DFT results

GaTi2VO8 (space group Pmma) / r2SCAN+rVV10 / cell volume (24 atoms) 244.8 Å³
TaVSi4 (space group Cm, No. 8) / r²SCAN / unit cell volume (12 atoms) 180.4 Å³
BaTa2O6 (space group P-31m, No. 162) / r²SCAN / cell volume (9 atoms) 140.8 Å³
ScGe2GaTe5 (space group P3m1, No. 156) / DFT-LDA / cell volume V 235.3 Å³ / number of formula units Z 1 / volume per atom 26.15 Å³
SiC (space group P63/mmc, No. 194) / GFN1-xTB (tight binding) / conventional cell volume 69.52 Å³ / number of formula units Z 2 / volume per atom 17.38 Å³
MgMo2Au3 (space group P4/mmm, No. 123) / MS-B86bl / cell volume (Z = 1) 97.45 Å³
elpasolite Cs2AgInCl6 / GGA-PBEsol / conventional cell volume 1119 Å³ / number of formula units Z 4 / volume per atom 27.97 Å³
WHfTe2S2 (space group Cm, No. 8) / r2SCAN+rVV10 / unit-cell volume (12 atoms) 282.3 Å³